crystal & symmetry & functional & remark & result \\
\hline
Ta$_2$ZnO$_6$ & Imm2, orthorhombic & DFT (r2SCAN) & signs depend on the cell's orientation & ionic Pockels coefficient r33 11.5 pm/V; ionic Pockels coefficient r42 -13.3 pm/V; ionic Pockels coefficient r51 4.14 pm/V; ionic Pockels coefficient r23 0.37 pm/V; ionic Pockels coefficient r13 0.33 pm/V \\
Zr$_3$O$_3$N$_2$ & Cm, monoclinic & DFT (r2SCAN) & signs depend on the cell's orientation & ionic Pockels coefficient r62 2.07 pm/V; ionic Pockels coefficient r53 -1.65 pm/V; ionic Pockels coefficient r21 1.22 pm/V; ionic Pockels coefficient r31 -0.63 pm/V; ionic Pockels coefficient r11 1.07 pm/V; ionic Pockels coefficient r23 0.86 pm/V \\
AgNO$_3$ & R3c, rhombohedral & DFT (r2SCAN) & signs depend on the cell's orientation & ionic Pockels coefficient r13 10.2 pm/V; ionic Pockels coefficient r33 5.50 pm/V; ionic Pockels coefficient r51 0.24 pm/V; ionic Pockels coefficient r22 -0.53 pm/V \\